Calculated properties

FeCo5Pt6 (Immm, #71); r2SCAN; magnitude of the Fe spin magnetic moment with spin-orbit coupling 3.37 Bohr magnetons; magnitude of the Co spin magnetic moment with spin-orbit coupling 2.19 Bohr magnetons; magnitude of the Pt spin magnetic moment with spin-orbit coupling 0.38 Bohr magnetons; total spin mag. moment incl. SO coupling 15.85 μB per formula unit
NiHfF6 (R-3); r2SCAN+U; r.m.s. amplitude of thermal vibration of Ni along the c-axis at T = 298 K 0.080 Å; √⟨u_⊥c²⟩ of Ni at 298 K 0.085 Å; r.m.s. amplitude of thermal vibration of Hf along the c-axis at T = 298 K 0.076 Å; √⟨u_⊥c²⟩ of Hf at 298 K 0.082 Å; r.m.s. amplitude of thermal vibration of F along the c-axis at T = 298 K 0.124 Å; √⟨u_⊥c²⟩ of F at 298 K 0.121 Å
ordered HgGeP0.5As1.5 (C2, #5), -1% (001) biaxial strain; PET-OMat-S (machine-learned potential); average volume per atom 25.4 Å³/atom
RhGa2 (I4/mcm, #140); MS-B86bl (remark: doubtful); N(E) within ~0.2 eV of E_F 0.494 states/eV per atom
YCu3 (Pmmn); r2SCAN; unscreened Drude plasma frequency ħω_p 4.91 eV; smallest eigenvalue of the unscreened plasma frequency tensor 3.54 eV; lowest-energy plasmon 12.56 eV; plasmonic figure of merit −ε′/ε″ at 633 nm 1.1; absorptance averaged over the solar spectrum in the opaque limit 30 %; VLT (10 nm film) 39 %
CsTlO (C2/m, #12); r2SCAN+rVV10 shifted to the HSE06 gap; calculated onset energy in excess of the band gap E_g 0.46 eV; photon energy hν at the 10 per micron onset of direct absorption 3.23 eV; absorption coefficient at 589 nm from direct transitions 0.00 per μm; ideal PCE at 0.5 μm absorber thickness (direct transitions only) 7.3 %
ThSiTe (I4/mmm, #139), (116) facet, top layer Te, then Th; r2SCAN+rVV10; E_vac − E_F 3.92 eV
Sn3O2F2 (Pnma); r2SCAN+SOC; energy separation of the spin-split valence bands 0.00 meV; spin-splitting parameter α of the valence band 0.00 eV Å; spin splitting Δ_CB 0.00 meV; spin-splitting coefficient α_CB 0.00 eV Å
TiO2 (C2); r2SCAN; calculated density 3.13 g/cc; decomposition energy ΔE_d (compound minus competing phases) 101 meV/atom; E_coh 6.68 eV per atom [experimental value: TiO2 (phase not stated): cohesive energy 6.45 eV per atom (heats of formation); TiO2 (rutile, P42/mnm): density 4.24 g/cm³]
WO3 (R-3c, #167); r2SCAN; electric field gradient V_zz at W -0.75 ×10²¹ V/m²; electric field gradient asymmetry η at the tungsten nucleus 0.00; electric field gradient V_zz at O 3.02 ×10²¹ V/m²; electric field gradient asymmetry η at the oxygen nucleus 0.02; O quadrupolar coupling constant C_Q (absolute value) 1.87 MHz; highest zero-field quadrupole resonance frequency of the O nuclei 0.561 MHz
ScZrCu10 (Pmmm, #47); r2SCAN; lightness (L*) 81; CIELAB a* (+ red, − green) 2; CIELAB b* 6; C* 6
TiRuRh2 (P4/mmm, #123); HSE06; calculated band gap 0.00 eV
cubic Sc2O3 (Ia-3), Cl on O's site, in the growth that favours it most; r2SCAN with HSE06 band edges; formation energy E_f of the defect with charge +1 for a Fermi level at the top of the valence band -2.42 eV; formation energy E_f of the defect with charge 0 for a Fermi level at the top of the valence band 2.47 eV; formation energy E_f of the defect with charge -1 for a Fermi level at the top of the valence band 7.65 eV
beta-AgVO3 (Cm, #8), Tm-on-Ag substitution, 2a position, fractional coordinates 0.3, 0, 0.91, equilibrated with the crystal's decomposition phases; r2SCAN with HSE06 band edges (remark: further charges may be stable); formation energy E_f of the defect with charge +2 for a Fermi level at the top of the valence band -1.58 eV; formation energy E_f of the defect with charge +1 for a Fermi level at the top of the valence band 0.37 eV; formation energy E_f of the defect with charge 0 for a Fermi level at the top of the valence band 2.48 eV
C8H16CoO12 (P-1, #2); r2SCAN+U+rVV10; calculated band gap 2.16 eV
BaLi4GeSi2 (P4/mmm, #123); BEEF-vdW; N(E) within ~0.2 eV of E_F 0.542 states/eV per atom
Zn2GaPN4 (I-4, #82), +3% (001) biaxial strain; HSE06; wavenumber of the lowest-lying optical phonon at the Brillouin zone centre (negative if imaginary) 173.9 cm^-1
Mg2Pt2Sn (Immm, #71); r2SCAN; unscreened Drude plasma frequency ħω_p 6.37 eV; smallest eigenvalue of the unscreened plasma frequency tensor 4.79 eV; lowest-energy plasmon 15.26 eV; plasmonic figure of merit −ε′/ε″ at 633 nm 0.50; absorptance averaged over the solar spectrum in the opaque limit 39 %
Ca2PtAl4Ge2 (I4/mmm, #139); r2SCAN; modulus of rigidity (G) 50.4 GPa; elastic modulus (E) 124 GPa; lateral contraction ratio ν 0.23; calculated density 4.89 g/cc; bulk modulus (K) 76.1 GPa; universal anisotropy 0.17
MgCrSiO5 (C2/c); r2SCAN+U shifted to the HSE06 gap; refractive index along the b axis at 589 nm 2.08; refractive index (589 nm, nearly ⊥ bc plane) 2.35; refractive index n for 589 nm light polarised at 10° to the c axis 4.08
C4H9Cl3Sn (P21/m, #11); r2SCAN+rVV10; electric field gradient V_zz at Sn -23.3 ×10²¹ V/m²; electric field gradient asymmetry η at the tin nucleus 0.06
ZnPt3O6 (Cmmm, #65), N-on-O substitution, Wyckoff site 8p, x = 0.21, y = 0.37, z = 0; r2SCAN with HSE06 band edges (remark: further charges may be stable); acceptor ionization energy (0/-) 0.22 eV; acceptor level (0/-) below E_c 1.01 eV
MnUTe3 (Cmcm, #63); HSE06; calculated smallest valence-to-conduction band separation at the same k-point 0.33 eV
InMoO4 (P-3m1, #164); r2SCAN+U; static dielectric constant ε_0 19.0